DFT results

C$_{12}$H$_{24}$CuN$_{10}$O$_{8}$ (P-1) by r2SCAN+rVV10 -> unit cell volume 482.3 Å³, number of formula units Z 1, volume per atom 8.770 Å³
Zr$_{11}$HgPb$_{12}$O$_{36}$ (P1) by HSE06 -> conventional cell volume 874.8 Å³, number of formula units Z 1
CrInScF$_{6}$ (C2) by r2SCAN -> cell volume V 318.6 Å³, number of formula units Z 2
LaCdRbF$_{6}$ (P312) by LDA -> cell volume V (9 atoms) 175.8 Å³
Ge$_{3}$Al$_{5}$ (Cmmm) by LDA -> volume of the conventional unit cell 265.8 Å³, number of atoms in the cell 16
Mg$_{2}$CO$_{4}$ (Fd-3m) by r2SCAN -> volume of the conventional unit cell (56 atoms) 451.4 Å³
AlNiTa$_{6}$ (Pm-3) by r2SCAN+rVV10 -> unit cell volume 133.2 Å³, number of formula units Z 1
Sn$_{2}$Mg$_{5}$SrO (Cm) by HSE06 -> unit cell volume 392.9 Å³, number of atoms in the cell 18
NbIn$_{2}$LiO$_{6}$ (R3) by SevenNet-0+D3(BJ) (machine-learned potential) -> cell volume (hexagonal axes, 30 atoms) 365.8 Å³, volume per atom 12.19 Å³
gallium(III) telluride (Ga$_{2}$Te$_{3}$) (I4$_{1}$md) by PBEsol -> volume of the conventional unit cell (Z = 4) 688.8 Å³
ZrHfS$_{4}$ (P-3m1) by MACE-MPA-0+D3(BJ) (machine-learned potential) -> unit-cell volume 131.0 Å³, number of atoms in the cell 6
Al$_{2}$NiMo (Fm-3m) by BEEF-vdW -> conventional cell volume (Z = 4) 220.9 Å³
BTO (BaTiO$_{3}$) (R-3) by LDA -> conventional cell volume (hexagonal axes, Z = 6) 410.4 Å³
YSrS$_{2}$ (P4/nmm) by r2SCAN+rVV10 -> cell volume 189.3 Å³, number of formula units Z 2
wurtzite copper hydride by PBEsol -> cell volume V (Z = 2) 31.17 Å³
Ra2PdZrO6 (R-3m) by r2SCAN -> volume of the conventional unit cell (hexagonal axes, Z = 6) 915.0 Å³, volume per atom 15.25 Å³
PbMg$_{4}$Si (P4/mmm) by LDA -> unit cell volume 137.0 Å³, number of atoms in the cell 6
SnLi$_{2}$Na$_{2}$O$_{4}$ (Cmcm) by r2SCAN -> volume of the unit cell (Z = 4) 451.8 Å³
Sn$_{4}$Au$_{2}$Sr$_{3}$ (C2/m) by optB88-vdW -> unit cell volume 533.1 Å³, number of atoms in the cell 18, volume per atom 29.62 Å³
chromium thiophosphate (CrPS$_{4}$) (C2/m) by r2SCAN+rVV10 -> cell volume 486.0 Å³, number of atoms in the cell 24
vanadium(V) oxide (V$_{2}$O$_{5}$) (Pmm2) by MACE-MPA-0 (machine-learned potential) -> conventional cell volume 157.1 Å³, number of formula units Z 2
CuGdSrTe$_{3}$ (Cmcm) by r2SCAN -> unit cell volume (Z = 4) 729.4 Å³
1T-platinum ditelluride by LDA -> cell volume V 72.34 Å³, number of formula units Z 1, volume per atom 24.11 Å³
InV$_{3}$N (Cmcm) by MACE-MPA-0 (machine-learned potential) -> unit cell volume (20 atoms) 268.0 Å³, volume per atom 13.40 Å³
Zr$_{3}$S (Cmcm) by r2SCAN+rVV10 -> cell volume V 310.2 Å³, number of atoms in the cell 16, volume per atom 19.39 Å³
cadmium cyanamide (CdCN$_{2}$) (R-3m) by BLYP -> cell volume (hexagonal axes, Z = 3) 171.5 Å³
BaYIn2 (P4/mmm) by PBEsol -> cell volume V (Z = 1) 121.7 Å³
LiNaCsAs (R3m) by LDA -> volume of the unit cell (hexagonal axes) 360.8 Å³, number of formula units Z 3
ZnHgSeTe (P3m1) by Stillinger-Weber (force field) -> unit-cell volume 112.9 Å³, number of formula units Z 1
Cd3F2Br2Cl2 (Fmmm) by PBE -> cell volume V (Z = 4) 1077 Å³
Ir3Fe3Cu2 (Cmmm) by HSE06 (remark: doubtful) -> unit cell volume 211.2 Å³, number of atoms in the cell 16
TiWO$_{4}$ (Cmmm) by PET-OMat-S (machine-learned potential) (remark: doubtful: it relaxed to a cell whose proportions differ from the given one's by over 8%) -> volume of the unit cell (12 atoms) 138.4 Å³